DFT results

Calculations on V2GaC MAX phase with DFT (r2SCAN) yield a ratio of the second-greatest to the greatest of the three principal plasma energies of 1, a share of sunlight that a flat surface absorbs of 48 %, a transmittance of daylight through a film 10 nm thick of 20 %, a plasmonic quality −ε1/ε2 at 633 nm of 0.00, a reflectance at 633 nm of 48 % and a contrast of the reflectance between polarisations at 633 nm of 6 points. Calculations on trigonal Cs3 Ho1 Nb2 O8 (space group P-3m1, #164) with r2SCAN shifted to the HSE06 gap yield a refractive index at 589 nm (across c) of 1.82 and a refractive index at 589 nm (along c) of 1.85.